Computed values

Li2PbNpSe4 (lithium lead neptunium selenide) (P2/m) by r²SCAN -> total spin moment 0.00 μB/formula unit
SrSn5As4 (P2/m) by r²SCAN -> total spin moment 0.00 μB/formula unit
Fe-Co compound FeCo3 (P4/mmm) by PBEsol -> total spin moment 7.23 μB/formula unit
α-Mn-type Hf5Re24 by r²SCAN -> total spin moment 0.00 μB/formula unit